r²SCAN gives intermetallic SrCu$_{6}$Al$_{6}$ (space group Immm) a unit-cell volume (Z = 2) of 385.3 Å³. r²SCAN predicts that zirconium titanium silicide (Zr$_{7}$TiSi$_{4}$) (space group Amm2) has a conventional cell volume of 454.4 Å³, a number of formula units Z of 2 and a volume per atom of 18.93 Å³. CHGNet 0.3.0 (machine-learned potential) predicts that zirconium palladium silicide (Zr$_{2}$PdSi$_{2}$) (space group Immm) has a unit cell volume (10 atoms) of 171.4 Å³ and a volume per atom of 17.14 Å³. r²SCAN gives sodium yttrium carbide (NaY$_{4}$C$_{3}$) (space group P6$_{3}$/mmc) a unit-cell volume (Z = 2) of 355.0 Å³ and a volume per atom of 22.19 Å³. HSE06+D3(BJ) predicts that copper stannate (space group Pmma) has a conventional cell volume of 113.3 Å³ and a number of atoms in the cell of 10. r2SCAN+D3(BJ) gives ScBi$_{3}$Sb$_{2}$S$_{9}$ (space group P3m1) a cell volume of 369.6 Å³ and a number of formula units Z of 1. GGA-PBEsol predicts that Ti$_{2}$Mn$_{2}$Rh$_{2}$AlGe (space group P-4m2) has a cell volume of 104.0 Å³ and a number of atoms in the cell of 8. rev-vdW-DF2 gives rock salt scandium monosulfide a unit cell volume (Z = 4) of 138.9 Å³. r²SCAN gives BeHgGeSe$_{4}$ (space group I-4) a unit cell volume (Z = 2) of 340.1 Å³. PET-MAD-S 1.6+D3(BJ) (machine-learned potential) gives In$_{2}$Ga$_{3}$AlAs$_{3}$P$_{3}$ (space group P1) a unit cell volume (Z = 1) of 274.7 Å³. r2SCAN+rVV10 gives KCON (space group R-3c) a volume of the unit cell (hexagonal axes) of 988.6 Å³ and a number of atoms in the cell of 72. r²SCAN predicts that La$_{2}$Zn$_{2}$SiGe (space group C2/m) has a conventional cell volume of 547.9 Å³ and a number of formula units Z of 4. r2SCAN+rVV10 gives intermetallic PtPbBi (space group P2$_{1}$3) a volume of the conventional unit cell of 305.9 Å³ and a number of formula units Z of 4. r²SCAN gives PbCdTe2 (space group P3m1) a unit cell volume of 163.5 Å³, a number of atoms in the cell of 4 and a volume per atom of 40.87 Å³. r²SCAN predicts that calcium silver germanide (CaAgGe) (space group P-62m) has a unit cell volume (9 atoms) of 192.9 Å³ and a volume per atom of 21.44 Å³. PET-OMat-S (machine-learned potential) predicts that RbSrLaWO6 (space group F-43m) has a unit cell volume (40 atoms) of 648.6 Å³.